DFT results

We ran LDA on NiSiTa4 (No. 125) and found that its magnetic moment per formula unit is 0.00 μB. We ran r2SCAN on AlTe4Y5 (No. 87) and found that its magnetic moment per formula unit is 0.00 μB. When Ca2H2Pt (No. 164) is calculated with HSE06, the magnetic moment per formula unit is 0.00 μB. When BaSe4Tm2 (No. 62) is calculated with r2SCAN+rVV10 (remark: 4f moments left out), the magnetic moment per formula unit is 0.00 μB. We ran r2SCAN on Ce3IS8Si2 (No. 15) and found that its magnetic moment per formula unit is 2.00 μB. We ran PBEsol on S2SnTl2 (No. 164) and found that its magnetic moment per formula unit is 0.00 μB. We ran r2SCAN+rVV10 on Cl4ORbTa (No. 5) and found that its magnetic moment per formula unit is 0.00 μB. When η-NV3Zr3 is calculated with r2SCAN, the magnetic moment per formula unit is 0.08 μB. We ran r2SCAN0 on O12Sc2Si3Sr3 (No. 230) and found that its magnetic moment per formula unit is 0.00 μB. When Ba3MgO9Ta2 (No. 164) is calculated with r2SCAN, the magnetic moment per formula unit is 0.00 μB. When VNi3Sb4 (P63/mmc) is calculated with r2SCAN, the magnetic moment per formula unit is 0.00 μB. When ZnBe3Se4 (Cm) is calculated with r2SCAN+rVV10, the magnetic moment per formula unit is 0.00 μB. When Ca4UO5 (I4/m) is calculated with r2SCAN+U, the magnetic moment per formula unit is 0.00 μB. We ran r2SCAN on rock-salt BrLi (No. 225) and found that its magnetic moment per formula unit is 0.00 μB. When B2 AlFe is calculated with r2SCAN (remark: other calculations of this phase find no net moment), the magnetic moment per formula unit is 2.01 μB. We ran r2SCAN on Ga8Pd16TaZr7 (No. 225) and found that its magnetic moment per formula unit is 0.00 μB. When Pt3Te4 (No. 164) is calculated with r2SCAN+rVV10, the magnetic moment per formula unit is 0.00 μB. We ran PBEsol on AlMnNb (No. 194) (remark: another spin order may be lower) and found that its magnetic moment per formula unit is 2.02 μB. We ran r2SCAN on La3Cr2C6 (P63/m) and found that its magnetic moment per formula unit is 0.00 μB. We ran r2SCAN+rVV10 on Ge2In7P7 (No. 160) and found that its magnetic moment per formula unit is 0.00 μB. We ran r2SCAN on Y2Hf3O9 (P-1) and found that its magnetic moment per formula unit is 0.00 μB. When NaNi2O4 (Pmmn) is calculated with r2SCAN+U (remark: the magnetic order is undecided), the magnetic moment per formula unit is 0.00 μB. We ran PBE on Mg2TiCrO6 (P4/mmm) (remark: another spin order may be lower) and found that its magnetic moment per formula unit is 2.0 μB. When Cl2SSn2 (No. 62) is calculated with r2SCAN, the magnetic moment per formula unit is 0.00 μB.